Compound	Symmetry	Functional	Result
VCaSiO5	No. 9	r²SCAN+U	volume of the conventional unit cell 361.3 Å³; number of atoms in the cell 32
zinc metatitanate	No. 62	r²SCAN	volume of the unit cell 198.2 Å³; number of formula units Z 4